Calculated properties

crystal & theory & remark & result \\
\hline
Co0.68Nb0.18Sc0.14 metallic glass & DFT (r2SCAN) & a learned potential made the glass & specific heat capacity in the harmonic approximation at 500 K 0.386 J g⁻¹ K⁻¹; specific heat capacity in the harmonic approximation at 600 K 0.389 J g⁻¹ K⁻¹ \\
a-In0.05Ge0.08Se0.87 & r2SCAN+rVV10 & a learned potential made the glass & specific heat capacity in the harmonic approximation at 500 K 0.305 J g⁻¹ K⁻¹; specific heat capacity in the harmonic approximation at 600 K 0.307 J g⁻¹ K⁻¹ \\
amorphous silicon yttrium oxynitride (Y/(Si+Y) = 0.37, N/(N+O) = 0.32) & r2SCAN+rVV10 & a learned potential made the glass & specific heat capacity in the harmonic approximation at 100 K 0.203 J g⁻¹ K⁻¹; specific heat capacity in the harmonic approximation at 150 K 0.318 J g⁻¹ K⁻¹; specific heat capacity in the harmonic approximation at 200 K 0.413 J g⁻¹ K⁻¹; specific heat capacity in the harmonic approximation at 250 K 0.491 J g⁻¹ K⁻¹; specific heat capacity in the harmonic approximation at 300 K 0.554 J g⁻¹ K⁻¹; specific heat capacity in the harmonic approximation at 400 K 0.645 J g⁻¹ K⁻¹ \\
amorphous Fe88B12 & DFT (r2SCAN) & a learned potential made the glass & specific heat capacity in the harmonic approximation at 500 K 0.472 J g⁻¹ K⁻¹; specific heat capacity in the harmonic approximation at 600 K 0.479 J g⁻¹ K⁻¹ \\
a-Nb0.61Si0.26Zr0.13O2.305 & r2SCAN+rVV10 & a learned potential made the glass; the cells have voids & specific heat capacity in the harmonic approximation at 500 K 0.628 J g⁻¹ K⁻¹; specific heat capacity in the harmonic approximation at 600 K 0.655 J g⁻¹ K⁻¹ \\
a-C-H-Si (37 at.% H and 11 at.% Si, balance C, mass density 1.723 g cm⁻³) & r2SCAN+rVV10 & a learned potential made the glass & specific heat capacity in the harmonic approximation at 100 K 0.283 J g⁻¹ K⁻¹; specific heat capacity in the harmonic approximation at 150 K 0.465 J g⁻¹ K⁻¹; specific heat capacity in the harmonic approximation at 200 K 0.640 J g⁻¹ K⁻¹; specific heat capacity in the harmonic approximation at 250 K 0.808 J g⁻¹ K⁻¹; specific heat capacity in the harmonic approximation at 300 K 0.966 J g⁻¹ K⁻¹; specific heat capacity in the harmonic approximation at 400 K 1.25 J g⁻¹ K⁻¹ \\
amorphous Sn51Ga27Si12Zn10 oxide & r2SCAN+rVV10 & a learned potential made the glass & specific heat capacity in the harmonic approximation at 100 K 0.175 J g⁻¹ K⁻¹; specific heat capacity in the harmonic approximation at 150 K 0.264 J g⁻¹ K⁻¹; specific heat capacity in the harmonic approximation at 200 K 0.334 J g⁻¹ K⁻¹; specific heat capacity in the harmonic approximation at 250 K 0.388 J g⁻¹ K⁻¹; specific heat capacity in the harmonic approximation at 300 K 0.429 J g⁻¹ K⁻¹; specific heat capacity in the harmonic approximation at 400 K 0.482 J g⁻¹ K⁻¹ \\
amorphous silicon aluminum boron oxynitride (Al/(Si+Al+B) = 0.26, B/(Si+Al+B) = 0.06, N/(N+O) = 0.45) & r2SCAN+rVV10 & a learned potential made the glass & specific heat capacity in the harmonic approximation at 500 K 0.986 J g⁻¹ K⁻¹; specific heat capacity in the harmonic approximation at 600 K 1.05 J g⁻¹ K⁻¹ \\
a-Si0.56Ti0.21Ca0.13B0.1O1.82 & r2SCAN+rVV10 & a learned potential made the glass & specific heat capacity in the harmonic approximation at 100 K 0.276 J g⁻¹ K⁻¹; specific heat capacity in the harmonic approximation at 150 K 0.423 J g⁻¹ K⁻¹; specific heat capacity in the harmonic approximation at 200 K 0.544 J g⁻¹ K⁻¹; specific heat capacity in the harmonic approximation at 250 K 0.644 J g⁻¹ K⁻¹; specific heat capacity in the harmonic approximation at 300 K 0.725 J g⁻¹ K⁻¹; specific heat capacity in the harmonic approximation at 400 K 0.846 J g⁻¹ K⁻¹ \\
a-As0.45Se0.55 & r2SCAN+rVV10 & a learned potential made the glass & specific heat capacity in the harmonic approximation at 500 K 0.317 J g⁻¹ K⁻¹; specific heat capacity in the harmonic approximation at 600 K 0.319 J g⁻¹ K⁻¹ \\
Fe0.68Cr0.09B0.23 metallic glass & DFT (r2SCAN) & a learned potential made the glass & specific heat capacity in the harmonic approximation at 500 K 0.516 J g⁻¹ K⁻¹; specific heat capacity in the harmonic approximation at 600 K 0.526 J g⁻¹ K⁻¹ \\
a-Zr0.5Bi0.39Nb0.11O1.86 & r2SCAN+rVV10 & a learned potential made the glass & specific heat capacity in the harmonic approximation at 100 K 0.153 J g⁻¹ K⁻¹; specific heat capacity in the harmonic approximation at 150 K 0.221 J g⁻¹ K⁻¹; specific heat capacity in the harmonic approximation at 200 K 0.273 J g⁻¹ K⁻¹; specific heat capacity in the harmonic approximation at 250 K 0.310 J g⁻¹ K⁻¹; specific heat capacity in the harmonic approximation at 300 K 0.337 J g⁻¹ K⁻¹; specific heat capacity in the harmonic approximation at 400 K 0.370 J g⁻¹ K⁻¹ \\
Fe0.79Co0.07B0.14 metallic glass & DFT (r2SCAN) & a learned potential made the glass; some cells are partly ordered & specific heat capacity in the harmonic approximation at 500 K 0.479 J g⁻¹ K⁻¹; specific heat capacity in the harmonic approximation at 600 K 0.486 J g⁻¹ K⁻¹ \\
Fe0.56Ga0.09B0.35 metallic glass & DFT (r2SCAN) & a learned potential made the glass & specific heat capacity in the harmonic approximation at 500 K 0.554 J g⁻¹ K⁻¹; specific heat capacity in the harmonic approximation at 600 K 0.568 J g⁻¹ K⁻¹ \\
Co0.66W0.12B0.22 metallic glass & DFT (r2SCAN) & a learned potential made the glass & specific heat capacity in the harmonic approximation at 500 K 0.371 J g⁻¹ K⁻¹; specific heat capacity in the harmonic approximation at 600 K 0.377 J g⁻¹ K⁻¹ \\
amorphous Fe46B31Co13Ti10 & DFT (r2SCAN) & a learned potential made the glass & specific heat capacity in the harmonic approximation at 500 K 0.554 J g⁻¹ K⁻¹; specific heat capacity in the harmonic approximation at 600 K 0.567 J g⁻¹ K⁻¹ \\